First-principles data

triclinic Rb2PuBr4F2 [P-1, No. 2]
functional: r²SCAN+U
magnetic moment on the plutonium atom: 3.49 μ_B

EuYbSn [P63/mmc]
functional: r2SCAN meta-GGA
magnetic moment on the europium atom: 7.04 μ_B
magnetic moment on the ytterbium atom: -0.13 μ_B
magnetic moment on the tin atom: -0.12 μ_B

ScTi3Ni4 [R-3m]
functional: r2SCAN meta-GGA
magnetic moment on the scandium atom: 0.04 μ_B

SrCeO2I [Cmcm]
functional: r²SCAN+U
magnetic moment on the cerium atom: 0.92 μ_B